Calculated properties

Q: What does r²SCAN+rVV10 give for the As4 Ca3 In2 (100) surface (Pnnm) (top layer half a plane of Ca, then In, from the bulk band edges)?
A: The conduction band minimum below the vacuum level is 2.96 eV.

Q: What does r²SCAN+rVV10 give for the Hg3 Mg1 S4 (100) surface (P-43m) (top layer half a plane of Hg, then 2 S, from the bulk band edges)?
A: The conduction band minimum below the vacuum level is 5.15 eV.

Q: What does r2SCAN meta-GGA give for the (001) facet of lanthanum vanadate (LaVO4) (I4_1/a) (8.9 Å thick)?
A: The conduction band minimum below the vacuum level is 3.75 eV.

Q: What does PBEsol+D3 give for an atomically thin sheet of CdCl2-type cadmium bromide (R-3m) (1 layer thick)?
A: The conduction band minimum below the vacuum level is 3.99 eV.

Task: estimate the HSE06 hybrid DFT result for the (11-23) surface of LaFe3(BO3)4 (R32) (ending in O over half a plane of O, La (out of LaO), half a plane of B, half a plane of O, O, BO, half a plane of Fe, O (out of 3 O) and O, from the bulk band edges).
Answer: conduction band minimum below the vacuum level 3.60 eV

Task: estimate the r2SCAN meta-GGA result for the (010) surface of β-Ga2Se3 (Cc) (ending in half a plane of Ga2Se2 over GaSe, from the bulk band edges).
Answer: conduction band minimum below the vacuum level 4.57 eV

Task: estimate the r2SCAN meta-GGA result for the (001) surface of Ca2AlTaO6 (P21/c) (ending in 2 O over AlTa, from the bulk band edges).
Answer: conduction band minimum below the vacuum level 1.92 eV

Q: What does HSE06 hybrid DFT give for the As2 Ba2 S5 (210) surface (Pca2_1) (top layer Ba (out of Ba4S2), then S, S (out of AsS3), half a plane of S, AsS2 (out of AsS3), AsS2, Ba3S2 (out of Ba4S2) and As, from the bulk band edges)?
A: The conduction band minimum below the vacuum level is 2.98 eV.

Q: What does SCAN+rVV10 give for the (311) surface of alpha-Sn (Fd-3m) (9.9 Å film, hydrogen-capped)?
A: The conduction band minimum below the vacuum level is 4.24 eV.

Q: What does HSE06 hybrid DFT give for the Dy1 O1 P1 Zn1 (10-11) surface (R-3m) (top layer Zn, then P and O, from the bulk band edges) (remark: 4f levels left out)?
A: The conduction band minimum below the vacuum level is 2.11 eV.

Q: What does r²SCAN+rVV10 give for the Cd1 Hg1 Te2 (010) surface (Pmn2_1) (top layer CdTe, then CdTe, from the bulk band edges)?
A: The conduction band minimum below the vacuum level is 5.00 eV.

Q: What does HSE12 give for the Cl4 I1 Rb5 (010) surface (C2/m) (9.4 Å thick)?
A: The conduction band minimum below the vacuum level is 1.16 eV.

Q: What does r2SCAN meta-GGA give for the (111) surface of CrVO4-type InPO4 (Cmcm) (ending in half a plane of In over O, from the bulk band edges)?
A: The conduction band minimum below the vacuum level is 5.08 eV.

Q: What does r²SCAN+rVV10 give for the Au1 Bi1 Ca1 Sr1 (111) surface (F-43m) (top layer half a plane of Au, then Sr, from the bulk band edges)?
A: The conduction band minimum below the vacuum level is 2.32 eV.

Task: estimate the HSE06 hybrid DFT result for the (010) surface of Ag(AsF6)F (Pnma) (ending in 2 F over AgAsF3, from the bulk band edges).
Answer: conduction band minimum below the vacuum level 7.38 eV

Q: What does r2SCAN meta-GGA give for the Mo1 Na2 O8 P1 Y1 (001) surface (Ibca) (top layer 2 O, then Mo, from the bulk band edges)?
A: The conduction band minimum below the vacuum level is 3.25 eV.

Q: What does PBEsol+D3 give for the Hg4 Mg1 S1 Te4 (100) surface (I-4m2) (6.8 Å thick)?
A: The conduction band minimum below the vacuum level is 4.16 eV.

Task: estimate the r²SCAN+rVV10 result for the Ag2 Ga2 Se3 Te1 (110) surface (C2) (top layer Ag, then Se, from the bulk band edges).
Answer: conduction band minimum below the vacuum level 4.69 eV

Task: estimate the HSE06 hybrid DFT result for the (13-3) facet of sodium stannate (Na2SnO3) (C2/c) (top layer O, then Na2SnO, from the bulk band edges).
Answer: conduction band minimum below the vacuum level 2.04 eV

Q: What does r2SCAN meta-GGA give for the Ag1 Cu1 Hg1 S4 Si1 (112) surface (I-4) (top layer half a plane of S, then S and AgCuHgSi, from the bulk band edges)?
A: The conduction band minimum below the vacuum level is 5.32 eV.

Q: What does HSE06 hybrid DFT give for the (10-14) surface of TlTmS2 (R-3m) (ending in S over TlTm, from the bulk band edges) (remark: 4f levels left out)?
A: The conduction band minimum below the vacuum level is 2.62 eV.

Task: estimate the r²SCAN+U result for the (001) surface of Ruddlesden-Popper Sr3Fe2O6 (I4/mmm) (ending in O over Sr, from the bulk band edges).
Answer: conduction band minimum below the vacuum level 1.97 eV

Q: What does rVV10 give for a sheet of Cu2CrSe4 (I-42m) (2 layers)?
A: The conduction band minimum below the vacuum level is 4.92 eV.

Q: What does r²SCAN+U give for the Al1 Cr1 O6 Y2 (11-3) surface (P2_1/c) (top layer O, then 3 O, from the bulk band edges)?
A: The conduction band minimum below the vacuum level is 2.32 eV.

Task: estimate the r²SCAN+rVV10 result for the Ag2 Ga1 Sc1 Se4 (101) surface (I-4) (top layer Se, then Ga, from the bulk band edges).
Answer: conduction band minimum below the vacuum level 4.42 eV

Task: estimate the r2SCAN meta-GGA result for the Ag2 Be1 S4 Si1 (001) surface (I-4) (top layer half a plane of AgBe, then 2 S, from the bulk band edges).
Answer: conduction band minimum below the vacuum level 3.74 eV

Task: estimate the HSE06 hybrid DFT result for the (100) surface of CsYMo2O8 (P2/c) (ending in half a plane of Cs over O, from the bulk band edges).
Answer: conduction band minimum below the vacuum level 0.96 eV

Task: estimate the HSE06 hybrid DFT result for the Al2 Bi4 Sr3 (10-1) surface (C2/c) (top layer AlBi, then Sr, from the bulk band edges).
Answer: conduction band minimum below the vacuum level 3.05 eV

Q: What does r2SCAN meta-GGA give for the (10-3) facet of calcium pyroborate (Ca2B2O5) (P2_1/c) (top layer O (out of CaBO4), then CaBO, CaBO3 (out of CaBO4) and CaBO4, from the bulk band edges)?
A: The conduction band minimum below the vacuum level is 0.67 eV.

Task: estimate the HSE06 hybrid DFT result for the Ca1 Sn1 Sr2 Te4 (001) surface (P2/m) (top layer half a plane of SrSn, then 2 Te, from the bulk band edges).
Answer: conduction band minimum below the vacuum level 1.26 eV

Q: What does GGA-PBEsol give for the (101) surface of Ca3W2N6 (I4/mmm) (7.6 Å film)?
A: The conduction band minimum below the vacuum level is 3.43 eV.

Q: What does r²SCAN+D3(BJ) give for the Ba1 Cl4 Pd1 (010) surface (Pbcn) (12.4 Å thick)?
A: The conduction band minimum below the vacuum level is 4.19 eV.